First-principles data

CdI2-type Te₂Zr by LDA => DOS near EF (about ±0.4 eV) 0.351 states/eV per atom
cubic Au₃V (space group Pm3̄m) by PBEsol => K0 162 GPa
triclinic Bi₂Ca₂O₅ (space group P1̄) by r2SCAN => mean atomic volume 16.6 Å³ per atom
orthorhombic AuCTi₂ (space group Cmcm) by r2SCAN => number of 3d electrons per titanium atom in filled states 2.8, occupied Ti 3d band centre relative to EF -2.31 eV, number of 5d electrons per gold atom in filled states 9.6, occupied Au 5d band centre relative to EF -4.89 eV, number of 2p electrons per carbon atom in filled states 3.4, occupied C 2p band centre relative to EF -3.40 eV
tetragonal AcBiLaN (space group P4/nmm) by r2SCAN+rVV10 => average La Bader charge 1.75 e, average Ac Bader charge 1.77 e, average Bi Bader charge -1.70 e, average N Bader charge -1.82 e
Cs2PbO3 (space group Cmcm), holes by HSE06 + spin-orbit coupling => maximum power factor per unit relaxation time (PF/τ) at 900 K 20 ×10¹⁰ W/(m K² s)
orthorhombic C₄GaTi₆ (space group Cmcm) by r2SCAN (remark: metallic, and in good metals electrons carry most of the heat) => ratio of bulk to shear moduli (K/G) 1.39, longitudinal sound velocity vL 8.70 km/s, shear wave velocity 5.27 km/s, mean sound speed 5.82 km/s, θD 758 K, minimum lattice thermal conductivity 2.0 W/m·K
Fm-3m Pb(111) on P-3m1 Ac2O3(0001) by r2SCAN+rVV10 (remark: this method failed a lab check: work of separation) => work of separation 0.542 J m⁻²
orthorhombic Al₇Fe₂LaMg (space group Pbam) by r2SCAN => electronic density of states at the Fermi level N(EF) 0.40 per eV per atom
monoclinic Br₄CdRbTl (space group P2₁/m) by r2SCAN+rVV10 => cadmium electric field gradient (Vzz) 2.85 ×10²¹ V/m², quadrupole asymmetry parameter for cadmium 0.41
CaGaAlSe3Te (space group P1) by r2SCAN => formation energy per atom -1.14 eV/atom
monoclinic FeP₄ (space group C2/c) by HSE06 => computed Eg (direct) 2.18 eV, computed Eg^SOC 1.91 eV [observed: FeP4 (monoclinic, P21/c): band gap = 0.32 eV (300 K, thermal gap, twice the resistivity activation energy, resistivity vs temperature)]